Task: estimate the r²SCAN+rVV10 result for amorphous GeSe2 (remark: a learned potential made the glass).
Answer: S_vib(300 K) 4.76 k_B per atom and zero-point energy per atom 28.9 meV per atom

Q: What does DFT-r2SCAN give for Ba2Mg6PdZn (Fm-3m)?
A: The distance to the convex hull is 55 meV per atom, the atomization energy per atom is 2.18 eV/atom, the total density of states (TDOS) at EF is 0.33 per eV per atom, the bare Sommerfeld coefficient is 7.7 mJ/(mol K²) and the mass per unit volume is 3.48 g/cm³.

Q: What does PBEsol+DMFT give for cubic CNb (+1% biaxial strain in the (110) plane)?
A: The γ is 1.872 mJ/(mol K²).
As measured, unstrained CNb (Fm-3m) has a Sommerfeld coefficient of 2.6 mJ/(mol K²) (low-temperature specific heat).

Task: estimate the r²SCAN+rVV10 result for AlPS₄ (P4̄2c, no. 112).
Answer: 50 K vibrational entropy 20.4 J/(mol K), 100 K vibrational entropy 53.4 J/(mol K), 200 K vibrational entropy 110.4 J/(mol K), 298 K vibrational entropy 155.4 J/(mol K), 600 K vibrational entropy 249.0 J/(mol K) and 1000 K vibrational entropy 322.8 J/(mol K)

Task: estimate the PBEsol+DMFT result for MoW₃ (Immm, no. 71).
Answer: γ 4.576 mJ/(mol K²)

Q: What does PBEsol+DMFT give for MgNi2Ga (P4/mmm)?
A: The γ is 7.788 mJ/(mol K²).

Q: What does PBEsol+DMFT give for the C₃Nb₂Ti₂(001) surface (C2/m, no. 12) (5.3 Å film)?
A: The γ is 15.876 mJ/(mol K²).

Task: estimate the r²SCAN, harmonic result for AsSc₂Te (P6₃/mmc, no. 194).
Answer: r2SCAN ratio of the top to the bottom of the first phonon gap (1 if gapless) 1.07, zero-point energy (ZPE) calculated with r2SCAN 31.6 meV per atom and lattice vibrational entropy (r2SCAN, T = 298 K) 130.0 J/(mol K)

Task: estimate the PBEsol+DMFT result for V2MoSe6 (P-6m2) (+2% uniaxial strain along [11-20]).
Answer: γ 31.311 mJ/(mol K²)

Q: What does PBEsol+DMFT give for a sheet of PtSnV2Se8 (C2/m) (2 layers) (remark: doubtful: the cells may differ in a second way, such as a distortion that only some of them made, so their differences needn't come from the stated change)?
A: The γ is 49.54 mJ/(mol K²).

Task: estimate the DFT-r2SCAN result for AgAlPdZr (F4̄3m, no. 216).
Answer: distance to the convex hull 86 meV per atom, atomization energy per atom 4.58 eV/atom, total density of states (TDOS) at EF 0.37 per eV per atom, bare Sommerfeld coefficient 3.44 mJ/(mol K²) and mass per unit volume 8.02 g/cm³

Task: estimate the DFT-r2SCAN result for Al₄Sr₃ (Cmcm, no. 63).
Answer: distance to the convex hull 87 meV per atom, atomization energy per atom 3.02 eV/atom, total density of states (TDOS) at EF 0.60 per eV per atom, bare Sommerfeld coefficient 9.87 mJ/(mol K²) and mass per unit volume 3.01 g/cm³

Q: What does DFT-r2SCAN give for AlGaV₆ (Amm2, no. 38)?
A: The distance to the convex hull is 56 meV per atom, the atomization energy per atom is 4.53 eV/atom, the total density of states (TDOS) at EF is 0.48 per eV per atom, the bare Sommerfeld coefficient is 9.04 mJ/(mol K²) and the mass per unit volume is 6.10 g/cm³.

Task: estimate the r²SCAN, harmonic, at constant volume result for AlBe₃CuO₅ (R3m, no. 160).
Answer: lattice specific heat at 298 K in the harmonic approximation (r2SCAN) 146 J/(mol K)

Q: What does DFT-r2SCAN give for Ca₃GaP₃ (Cmce, no. 64)?
A: The isochoric molar heat capacity at 50 K is 37.1 J/(mol K), the isochoric molar heat capacity at 100 K is 96.6 J/(mol K), the isochoric molar heat capacity at 200 K is 146.3 J/(mol K), the isochoric molar heat capacity at 298 K is 160.3 J/(mol K), the isochoric molar heat capacity at 600 K is 170.8 J/(mol K) and the isochoric molar heat capacity at 1000 K is 173.6 J/(mol K).

Q: What does DFT-r2SCAN give for Pt₂SnSr₅ (I4/mcm, no. 140)?
A: The distance to the convex hull is 0.0 meV per atom, the atomization energy per atom is 3.74 eV/atom, the total density of states (TDOS) at EF is 0.53 per eV per atom, the bare Sommerfeld coefficient is 10.00 mJ/(mol K²), the mass per unit volume is 6.02 g/cm³ and the formation enthalpy with spin-orbit coupling is -0.763 eV/atom.